Simulation summary

Li2PbTiO4 (I-4m2)
functional: GGA-PBEsol
cell volume: 196.3 Å³
number of atoms in the cell: 16
volume per atom: 12.27 Å³

cubic ZnPb3 (Pm-3m)
functional: MACE-MPA-0 (machine-learned potential)
cell volume (4 atoms): 113.9 Å³

triclinic Ge6TeSe3S2 (P1)
functional: GGA-PBEsol
cell volume (Z = 1): 262.6 Å³

orthorhombic Zr2MnCo6Sn3 (Immm)
functional: r2SCAN+rVV10
cell volume (Z = 2): 348.5 Å³

Ni2In2Sb (P-3m1)
functional: r2SCAN+rVV10
cell volume: 88.93 Å³
number of atoms in the cell: 5

rhombohedral Zn2Ti5N3 (R-3m)
functional: r2SCAN meta-GGA
cell volume (hexagonal axes): 369.9 Å³
number of formula units Z: 3

hexagonal Ta2Mn3Si (P6_3/mmc)
functional: r2SCAN meta-GGA
cell volume (12 atoms): 161.8 Å³

monoclinic ordered Cd0.5Mg0.25Zn0.25Te (C2)
functional: PET-OMat-S (machine-learned potential)
cell volume (16 atoms): 545.1 Å³
volume per atom: 34.07 Å³

cubic CoNi3H4 (Pm-3m)
functional: GGA-PBEsol
cell volume (8 atoms): 49.42 Å³
volume per atom: 6.177 Å³

tetragonal MgCd4O5 (I4/m)
functional: r2SCAN meta-GGA
cell volume: 247.4 Å³
number of formula units Z: 2
volume per atom: 12.37 Å³

trigonal BiTeBr (P3m1)
functional: r2SCAN+rVV10
cell volume: 105.2 Å³
number of atoms in the cell: 3

β-cristobalite SiO2 (I-42d)
functional: revPBE0
cell volume (Z = 4): 188.8 Å³
volume per atom: 15.73 Å³

Na2BiCu4O8 (Ibam)
functional: r2SCANh
cell volume (60 atoms): 727.8 Å³
volume per atom: 12.13 Å³

Ag7Zn2Ga3 (P2/m)
functional: r2SCAN meta-GGA
cell volume: 202.7 Å³
number of formula units Z: 1
volume per atom: 16.89 Å³

CaAg2Se2 (P-3m1)
functional: GGA-PBEsol
cell volume (Z = 1): 110.8 Å³

triclinic Bi3InTa4O16 (P1)
functional: r2SCAN meta-GGA
cell volume: 315.6 Å³
number of atoms in the cell: 24

B1 PbTe
functional: GGA-PBEsol
cell volume: 267.5 Å³
number of atoms in the cell: 8

In2SeS2 (Cc)
functional: r2SCAN+rVV10
cell volume (20 atoms): 539.2 Å³

orthorhombic CuBS2 (Pca2_1)
functional: r2SCAN+rVV10
cell volume (Z = 8): 446.7 Å³
volume per atom: 13.96 Å³

K2Na2OI2 (I4/mmm)
functional: GGA-PBEsol
cell volume: 421.4 Å³
number of formula units Z: 2

monoclinic CrTi6S8 (Pm)
functional: r2SCAN meta-GGA
cell volume (Z = 1): 242.4 Å³

rhombohedral NiMoF6 (R-3)
functional: HSE06 hybrid DFT
cell volume (hexagonal axes, 24 atoms): 327.1 Å³

hexagonal Hf4AuC2As (P-6m2)
functional: SCAN
cell volume: 126.7 Å³
number of formula units Z: 1

orthorhombic Ti3C2N (Immm)
functional: PET-OMAD-S (machine-learned potential)
cell volume (Z = 2): 116.0 Å³

orthorhombic Ba3ScAlO6 (Cmcm)
functional: SevenNet-l3i5 (machine-learned potential)
cell volume (Z = 4): 713.8 Å³

CaNiC (P42/mmc)
functional: WC
cell volume (6 atoms): 92.60 Å³

cubic Y3LuPt4Sb4 (P-43m)
functional: GGA-PBEsol
cell volume (12 atoms): 275.9 Å³

RaTi2O5 (C2)
functional: r2SCAN meta-GGA
cell volume: 630.7 Å³
number of atoms in the cell: 48

PtPb (P63/mmc)
functional: r2SCAN meta-GGA
cell volume: 89.01 Å³
number of atoms in the cell: 4

cubic Bi12CdO20 (I23)
functional: r2SCAN meta-GGA
cell volume (66 atoms): 1049 Å³

trigonal WSiC2 (P3m1)
functional: r2SCAN meta-GGA
cell volume (Z = 1): 46.60 Å³
volume per atom: 11.65 Å³

tetragonal MnAlSi (P4/mmm)
functional: r2SCAN+rVV10
cell volume (6 atoms): 71.04 Å³